Calculated properties

Q: What does r²SCAN give for a random substitutional alloy of Sc0.938In0.062N in Fm-3m?
A: The mixing energy is 8.4 meV/atom, the interaction parameter is 0.291 eV per shared site, the density is 4.59 g/cm³ and the volume above Vegard's law is 0.0 %.

Task: estimate the r²SCAN+U result for a random alloy of GdV0.25Ti0.75O3 in Pnma.
Answer: mixing energy -3.9 meV/atom, interaction parameter -0.104 eV per shared site, net spin moment 1.15 μB/atom, density 7.14 g/cm³ and volume above Vegard's law 0.2 %

Q: What does r²SCAN+rVV10 give for a random alloy of Si0.875Cr0.125Se2 in P21/c?
A: The mixing energy is 7.9 meV/atom, the interaction parameter is 0.217 eV per shared site, the net spin moment is 0.08 μB/atom, the density is 3.87 g/cm³ and the volume above Vegard's law is 0.1 %.

Q: What does r²SCAN+rVV10 give for a random substitutional alloy of Hf0.481Zr0.519Se2 in P-3m1?
A: The mixing energy is 0.4 meV/atom, the interaction parameter is 0.005 eV per shared site, the density is 6.34 g/cm³ and the volume above Vegard's law is 0.0 %.

Task: estimate the r²SCAN+rVV10 result for a random substitutional alloy of Sr0.75Ca2.25SiO in Pnma.
Answer: mixing energy 16.8 meV/atom, interaction parameter 0.150 eV per shared site, density 3.05 g/cm³ and volume above Vegard's law 0.3 %

Task: estimate the r²SCAN+U result for a random substitutional alloy of GdNi0.25Fe0.75O3 in Pnma.
Answer: mixing energy 14.2 meV/atom, interaction parameter 0.380 eV per shared site, density 7.62 g/cm³ and volume above Vegard's law 0.3 %

Q: What does r²SCAN give for a random substitutional alloy of Sr1.25Ca0.75SiO4 in P2_1/c?
A: The mixing energy is 12.3 meV/atom, the interaction parameter is 0.184 eV per shared site, the density is 4.11 g/cm³ and the volume above Vegard's law is 0.4 %.

Task: estimate the r²SCAN result for a random substitutional alloy of In0.25Ga0.75N in P6_3mc.
Answer: mixing energy 36.1 meV/atom, interaction parameter 0.386 eV per shared site, density 6.40 g/cm³ and volume above Vegard's law -0.1 %